First-principles data

According to DFT (r2SCAN), the (10-11) facet of Ba4YMn3O12 [R-3m, no. 166] (top layer a half-occupied layer of Y, then Ba) has a tensile surface stress averaged over directions of 1.0 N/m. According to hybrid DFT (HSE06), the (11-20) facet of CsGeBiBr6 [P312, no. 149] (d_slab = 7.3 Å) has a theoretical smallest direct gap of 3.564 eV. According to DFT (r2SCAN), the (10-1) surface of Rb2Ta2MoTeO12 [C2] has a surface energy of 1.19 J/m². At the DFT (r2SCAN) level, Y2Ru2CP2 [C2/m, no. 12] shows a permittivity at 633 nm (ε1) of 1.1 and a permittivity at 633 nm (ε2) of 20. At the r²SCAN+rVV10 level, V2CAs2 [R-3m, no. 166] shows a volume of 14.8 Å³ per atom. At the DFT-PBEsol level, InGeTe3 [P21/m, no. 11] shows a lattice constant a of 5.587 Å, a lattice constant b of 4.245 Å, a lattice constant c of 12.63 Å, a density of 6.339 g/cm³, a mean distance to the nearest neighbour of 2.801 Å and a β of the conventional cell of 94.16 °. According to r²SCAN + SOC, RhP3O9 [Cc, no. 9] has a valence spin splitting of 0.00 meV and a conduction spin splitting of 1 meV. According to r²SCAN + SOC, VFe4Ge [C2/m, no. 12] has a magnetic anisotropy constant of 0.63 MJ/m³, a magnetic anisotropy energy of 0.058 meV per magnetic atom, a magnetic anisotropy field of 1.2 T, a magnetic hardness parameter of 0.68, a bound on the energy product of 338 kJ/m³ and a spin magnetisation of 1.30 T. According to DFT-PBEsol, double perovskite Ba2YNbO6 ([111] axis strained uniaxially by +1%) (remark: doubtful) has a static dielectric constant of 84.8. Experiment gives unstrained Ba2YNbO6 (Fm-3m) a static permittivity of 29 (ceramic, 300 K, at 4.9 GHz). At the hybrid DFT (HSE06) level, PbCuHgO4 [Imma, no. 74] shows a sizes of the largest moments within atomic spheres (Cu) of 0.74 μB and a sizes of the largest moments within atomic spheres (O) of 0.12 μB. At the DFT (r2SCAN) level, Ca2Pd2Sn [Immm, no. 71] shows a permittivity at 633 nm (ε1) of -5.2 and a permittivity at 633 nm (ε2) of 9.1. At the r²SCAN+D3(BJ)-ATM level, SrAgO2 [P4/mmm] shows a formation energy of -1.70 eV per atom. At the hybrid DFT (HSE06) level, substitutional Si on the Ga site in Cu2Ga2TeS3 [C2, no. 5] shows a transition level above valence band (+1/-1) of 1.61 eV and a transition level below conduction band (+1/-1) of 0.16 eV. At the r²SCAN shifted to the HSE06 gap + SOC level, BiAtCl2 [C2/m] shows a refractive index at 589 nm (at 36° from a) of 2.36, a refractive index at 589 nm (at 45° from c) of 3.73 and a refractive index at 589 nm (along b) of 3.69. According to SevenNet-0 (machine-learned potential), Mg2BiSbO6 [R-3, no. 148] has a shear modulus (Hill average) of 59.64 GPa, a Young's modulus (Hill average) of 153.2 GPa, an elastic constant C11 of 225.2 GPa, an elastic constant C12 of 80.87 GPa, an elastic constant C13 of 68.68 GPa and an elastic constant C33 of 183.5 GPa. At the DD-RSH-CAM level, Mg on Sc's site in wolframite-type ScNbO4 [P2/c] (remark: further charges may be stable) shows an emission width at 300 K (electron capture at charge 0) of 0.81 eV. According to r²SCAN with HSE06 band edges, substitutional B on the Si site in Al4SiC4 [P63mc, no. 186] (remark: further charges may be stable) has an emission width at 300 K (electron capture at charge 0) of 0.52 eV. At the DFT (r2SCAN) level, Ca2Cu3AlSi4 [P-4m2, no. 115] shows an absorption of a small sphere in water (400 to 700 nm) of 12 μm²/μm³ and an absorption of a small sphere in water (700 to 1350 nm) of 7.9 μm²/μm³. At the TM level, NaAg2BiCl6 [R3] shows an electron effective mass of 0.96 electron masses. According to DFT (r2SCAN), Mo2Fe [I4/mcm, no. 140] has a formation energy of 0.27 eV per atom. At the hybrid DFT (HSE06) level, La5GaTe8 [I-4, no. 82] shows a theoretical least direct gap of 1.77 eV, a theoretical band gap with spin-orbit coupling of 1.38 eV and a theoretical least direct gap with spin-orbit coupling of 1.49 eV. According to mBEEF, Ni3Sn [Pm-3m] (on the lattice of Ni3Ga) has a magnetic moment of 0.03 μB per atom. According to hybrid DFT (HSE06), FrAg3S2 [P-3m1, no. 164] has a theoretical band gap of 3.04 eV. According to r²SCAN + SOC, conduction electrons in Rh2O3(II)-type Ga2O3 has a Seebeck coefficient at 600 K (doping 1e+18 per cm³) of -400 μV/K, a Seebeck coefficient at 600 K (doping 1e+19 per cm³) of -210 μV/K and a Seebeck coefficient at 600 K (doping 1e+20 per cm³) of -69 μV/K.